formula  symmetry  system  theory  remark  result  experimental value
Ga$_{2}$AlP$_{2}$Sb  Cm  -  PET-OMAD-S (machine-learned potential)  -  frequency of the lowest Γ-point optical mode (negative values denote imaginary frequencies) 73.26 cm-1; average linear thermal expansion coefficient at room temperature 4.932 ppm/°C; overall Grueneisen parameter (T = 300 K) 0.621; C$_{p}$ at room temperature 133.86 J/(mol K); absolute entropy at 298.15 K 176.16 J/(mol K)  -
CoSi (cobalt monosilicide)  Pnma  -  PBEsol+DMFT at 600 K with a fixed double counting  -  spectral weight on magnetic ions normalised to the total at the poorer edge of the DMFT energy gap, assigned 0 if there is no gap or a broad band sets it 0.00 %; electronic heat capacity coefficient by DMFT 5.2 mJ/(mol K²)  CoSi (P213): Sommerfeld coefficient 1.3 mJ/(mol K²)
amorphous Si$_{0.3}$N$_{0.25}$O$_{0.1}$H$_{0.35}$ (2.206 g/cm3)  -  -  r2SCAN+rVV10  a learned potential made the glass  phonon entropy at room temperature 1.20 k_B per atom; ZPE 155 meV per atom  -
Sc$_{3}$RhGa$_{3}$Si$_{2}$(10-10) surface  P-62m  5.7-Å-thick slab  PBEsol+DMFT  -  electronic heat capacity coefficient 14.004 mJ/(mol K²)  -
Al$_{4}$Ru$_{2}$CoCu  Amm2  -  PBEsol+DMFT  -  electronic heat capacity coefficient 8.824 mJ/(mol K²)  -
Ba$_{2}$CuO$_{3}$  Immm  uniaxial strain ∥ [001]: -1%  PBEsol+DMFT  -  electronic heat capacity coefficient 1.956 mJ/(mol K²)  -
SrPtAl  P2$_{1}$3  -  r2SCAN meta-GGA  -  distance to the convex hull 0.0 meV per atom; atomisation energy per atom 4.63 eV atom⁻¹; density of states at the Fermi energy 0.41 per eV per atom; unrenormalised electronic heat capacity coefficient 2.88 mJ/(mol K²); volumetric mass density 6.79 g/cc; DFT+SOC formation energy -0.922 eV atom⁻¹  -
CuNi3CaB  P6/mmm, no. 191  -  PBEsol+DMFT  -  electronic heat capacity coefficient 4.728 mJ/(mol K²)  -